{"compound": "CaMg2TeO6", "space_group": "R3", "method": "DFT-r2SCAN", "formation energy [eV per atom]": -2.40}
{"compound": "TaHf₂SrS₆", "space_group": "C2/m", "method": "DFT-r2SCAN", "formation energy [eV per atom]": -1.75}
{"compound": "CsRhSe₂O₈", "space_group": "P3̄", "method": "r²SCAN+rVV10", "formation energy [eV per atom]": -1.02}
{"compound": "HgAs₂O₆", "space_group": "P3̄1m", "method": "r²SCAN+rVV10", "formation energy [eV per atom]": -1.21}
{"compound": "TiHgK₂O₄", "space_group": "Amm2", "method": "DFT-r2SCAN", "formation energy [eV per atom]": -1.97}
{"compound": "NiCaO₂", "space_group": "Fd3̄m", "method": "r²SCAN+U", "formation energy [eV per atom]": -2.20}
{"compound": "LiYZnPo3", "space_group": "Cmc21", "method": "r²SCAN+rVV10", "formation energy [eV per atom]": -0.86}
{"compound": "Sc2CO", "space_group": "R-3m", "method": "DFT-r2SCAN", "formation energy [eV per atom]": -2.13}
{"compound": "FeGdH₆", "space_group": "R3̄m", "method": "DFT-r2SCAN", "formation energy [eV per atom]": -0.26}
{"compound": "phenacite-type ZnLiAsO₄", "method": "r²SCAN+rVV10", "formation energy [eV per atom]": -1.80}
{"compound": "Be₂CuLi", "space_group": "Fm3̄m", "method": "DFT-PBEsol", "formation energy [eV per atom]": 0.02}
{"compound": "CeCo3B2", "space_group": "P6/mmm", "method": "DFT-r2SCAN", "formation energy [eV per atom]": -0.39}
{"compound": "IrFe₂Si", "space_group": "P4/nmm", "method": "DFT-r2SCAN", "formation energy [eV per atom]": -0.40}
{"compound": "NaSi₂BO₆", "space_group": "P4₃2₁2", "method": "DFT-r2SCAN", "formation energy [eV per atom]": -2.79}
{"compound": "HfZr2S", "space_group": "P-6m2", "method": "DFT-r2SCAN", "formation energy [eV per atom]": -0.89}
{"compound": "UAuRbSe₃", "space_group": "Cmcm", "method": "r²SCAN+rVV10", "formation energy [eV per atom]": -1.24}